First-principles data

ordered Hg0.5Cd0.5Te (space group Pmn2_1), Te on the Cd site, in the growth that favours it most; r2SCAN+rVV10 with HSE06 band edges; formation energy with Fermi level in mid gap: 1.27 eV
barium hexafluoroarsenate (Ba(AsF6)2) (space group P1), native As interstitial, in the growth that favours it most; r2SCAN+rVV10 with HSE06 band edges (remark: further charges may be stable); formation energy with Fermi level in mid gap: 1.53 eV
MgCd2Se2S (space group Cmc2_1), Se on the S site, in the growth that favours it most; r2SCAN+rVV10 with HSE06 band edges (remark: Its formation energy is below zero at every Fermi level, so either the crystal takes up this defect in bulk, or a competing phase that would limit it isn't listed); formation energy with Fermi level in mid gap: -0.22 eV
stannite CuZn2GaS4, Ga on the Zn site, in the growth that favours it most; r2SCAN with HSE06 band edges (remark: further charges may be stable); formation energy with Fermi level in mid gap: 0.30 eV
BaAgSF (space group P4/nmm), Cl on S's site, in the growth that favours it most; r2SCAN with HSE06 band edges (remark: further charges may be stable); formation energy with Fermi level in mid gap: 1.22 eV
ordered Cd0.75Zn0.25Te (space group I-42m), native Cd interstitial, in the growth that favours it most; r2SCAN+rVV10 with HSE06 band edges (remark: further charges may be stable); formation energy with Fermi level in mid gap: 1.38 eV
PtTeSe4 (space group C2/m), Pt vacancy, in the growth that favours it most; r2SCAN+rVV10 with HSE06 band edges (remark: further charges may be stable); formation energy with Fermi level in mid gap: 0.56 eV
CuAlSnSe4 (space group I-4), H at an interstitial site, in the growth that favours it most; r2SCAN+rVV10 with HSE06 band edges (remark: further charges may be stable); formation energy with Fermi level in mid gap: 1.46 eV
MgCoBO4 (space group Pnma), substitutional F impurity at the O site, site 8d at 0.15 0.54 0.28, in the growth that favours it most; r2SCAN with HSE06 band edges; formation energy with Fermi level in mid gap: 0.94 eV
barium trimolybdate (BaMo3O10) (space group P2_1/c), substitutional Mn impurity at the Mo site, site 4e at 0.35 0.63 0.41, in the growth that favours it most; r2SCAN with HSE06 band edges (remark: further charges may be stable); formation energy with Fermi level in mid gap: 2.75 eV
zirconium germanate (ZrGeO4) (space group I4_1/a), Zr vacancy, in the growth that favours it most; r2SCAN with HSE06 band edges (remark: further charges may be stable); formation energy with Fermi level in mid gap: 3.99 eV
ordered Hf0.25Ti0.75O2 (space group P-1), native O interstitial, in the growth that favours it most; r2SCAN with HSE06 band edges; formation energy with Fermi level in mid gap: 3.06 eV